{"formula": "Mo3Mn3C", "sg": "No. 227", "xc": "DFT-r2SCAN", "magnetic moment [μB/formula unit]": 2.89}
{"formula": "Th2TiAl3", "sg": "No. 166", "xc": "revTPSS", "total spin moment per formula unit [μB]": 0.00}
{"formula": "YInF6", "sg": "No. 2", "xc": "DFT-r2SCAN", "magnetic moment [μB per formula unit]": 0.00}
{"formula": "URh2Si2", "sg": "No. 139", "xc": "HISS", "magnetic moment [μB per formula unit]": 0.00}
{"formula": "EuNiGe2", "sg": "No. 63", "xc": "DFT-r2SCAN", "net magnetic moment [μB per formula unit]": 0.00}
{"formula": "Ba2SrY4O9", "sg": "R32", "xc": "DFT-r2SCAN", "total spin moment [μB per formula unit]": 0.00}
{"formula": "ScCu4Sn", "sg": "No. 216", "xc": "DFT-PBEsol", "net moment [μB/formula unit]": 0.00}
{"formula": "Ti2CrFe", "sg": "No. 225", "xc": "WC", "magnetic moment [μB/formula unit]": 1.60}
{"formula": "TaTeCl", "sg": "No. 157", "xc": "r2SCAN+rVV10", "net magnetic moment [μB/formula unit]": 0.00}
{"formula": "CrTaS4", "sg": "Cmmm", "xc": "DFT-PBEsol", "remark": "another spin order may be lower", "total spin moment per formula unit [μB]": 2.65}
{"formula": "Nb3InBi", "sg": "No. 187", "xc": "r2SCAN+rVV10", "total magnetic moment [μB/formula unit]": 0.8}
{"formula": "KNa2Zr5Ni4Cu2Sn6", "sg": "No. 156", "xc": "r2SCAN+rVV10", "magnetic moment [μB per formula unit]": 0.00}